DFT results

[r²SCAN+rVV10] ZnHgSe₂ (space group Pna2₁): nonpolar reference energy per atom above the polar state = 163 meV per atom
[r²SCAN] CuHo₃SiS₇ (space group P6₃): nonpolar reference energy per atom above the polar state = 303 meV per atom